DFT results

AuCd2GaO4 (I-42m) by GGA-PBEsol -> unit cell volume 236.5 Å³, number of atoms in the cell 16
UCaBa2S6 (P21/c, monoclinic) by r2SCAN+rVV10 -> cell volume V 543.6 Å³, number of atoms in the cell 20
double perovskite WCa3O6 by optB88-vdW -> cell volume (Z = 2) 258.4 Å³
Cu4YMg (F-43m, cubic) by GGA-PBEsol -> unit cell volume 362.1 Å³, number of formula units Z 4